Computed values

According to r2SCAN meta-GGA, CaTaSbO6 (space group Pna21) has a computed band gap Eg of 3.77 eV.
At the r2SCAN meta-GGA level, KYP4O12 (space group P2_1) shows a mean Bader basin volume V_Bader of K of 19.8 Å³, a mean Bader basin volume V_Bader of Y of 12.1 Å³, a mean Bader basin volume V_Bader of P of 2.9 Å³ and a mean Bader basin volume V_Bader of O of 16.0 Å³.
According to HSE06 hybrid DFT, Pd2Te3 (space group Cmcm) has a computed band gap Eg of 0.51 eV.
According to r2SCAN+U, Cu3Ni4NbO12 (space group Im-3) has an imaginary dielectric function ε2 (interband only) at 0.5 eV of 25, an imaginary dielectric function ε2 (interband only) at 0.75 eV of 22, an imaginary dielectric function ε2 (interband only) at 1 eV of 15, an imaginary dielectric function ε2 (interband only) at 1.25 eV of 8.3, an imaginary dielectric function ε2 (interband only) at 1.5 eV of 5.9 and an imaginary dielectric function ε2 (interband only) at 2 eV of 3.6.
At the r2SCAN with spin–orbit coupling level, electron transport in CuGaTe2 (space group R3m) (remark: The undoped crystal's own electrons and holes change the coefficient by 10 μV/K or more up to 10²⁰ per cm³ at 300 K, up to 10²⁰ at 600 K and up to 10²¹ at 900 K, and the second set's often at heavier doping and lower temperature too. Those values hang on the overlap, and on giving electrons and holes the same relaxation time. r2SCAN can close a real gap. HSE06 gives these bands no gap) shows a thermopower at 900 K for a doping level of 1e+18 cm⁻³ of -52 μV K⁻¹, a thermopower at 900 K for a doping level of 1e+19 cm⁻³ of -53 μV K⁻¹, a thermopower at 900 K for a doping level of 1e+20 cm⁻³ of -60 μV K⁻¹ and a thermopower at 900 K for a doping level of 1e+21 cm⁻³ of -75 μV K⁻¹.
According to r2SCAN meta-GGA, rutile RuO2 has a maximum atomic magnetic moment μ_max of 0.75 μB, a magnetisation μ0M of 0.00 T, an absolute value of the spin polarization at EF of 0.00 % and an energy advantage of parallel spin alignment over the best alternative arrangement of -32 meV per magnetic atom.
At the r2SCAN with spin–orbit coupling level, Hf2Fe3Ge (space group P63/mmc) shows a spin contribution to the magnetization of 0.61 T.
According to r2SCAN with spin–orbit coupling, BaMn(SO4)2 (space group C2/m) has a MAE of 0.018 meV per magnetic atom.
According to r2SCAN meta-GGA, SrNiRhGe2 (space group I-4m2) has a first-neighbor distance r(Ni–Ge) of 2.42 Å, a first-neighbor distance r(Rh–Ge) of 2.42 Å and a first-neighbor distance r(Sr–Ge) of 3.27 Å.
At the SevenNet-l3i5 (machine-learned potential) level, ZrNb2WC4 (space group C2/m) shows an average volume per atom of 11.6 Å^3/atom.
According to r2SCAN+DMFT on the frontier bands at 600 K, paramagnetic, Ba2CuTeO6 (space group C2/m) (structure relaxed at the r²SCAN level) has a computed band gap Eg of 2.10 eV.
According to r2SCAN meta-GGA, Tl2Mn2AsS6 (space group C2/m) has a computed SOC-corrected band gap of 0.00 eV.
At the HSE06 with spin–orbit coupling level, holes in ordered GaAs0.875P0.125 (space group F-43m) shows a thermopower at 600 K for a doping level of 1e+18 cm⁻³ of 546 μV K⁻¹, a thermopower at 600 K for a doping level of 1e+19 cm⁻³ of 350 μV K⁻¹, a thermopower at 600 K for a doping level of 1e+20 cm⁻³ of 177 μV K⁻¹ and a thermopower at 600 K for a doping level of 1e+21 cm⁻³ of 74 μV K⁻¹.
According to SOGGA, Mg2Zn4Se3S2Te (space group P1) (remark: doubtful: it includes the strain energy of another functional's geometry) has a ΔHf of -0.78 eV atom⁻¹.
At the r2SCAN+rVV10 with HSE06 band edges level, Va_O in alpha-HfMo2O8 (atomic position 12i: 0.16, 0.5, 0.13) (remark: further charges may be stable) shows an unpaired electron count at charge +2 of 0.00 and an unpaired electron count at charge +1 of 1.
At the r2SCAN meta-GGA level, Mg8AuSn2 (space group Immm) shows a color coordinate L* of 89, an a* of -1, a colour coordinate b* of -1 and a CIE 1976 a,b chroma of 2.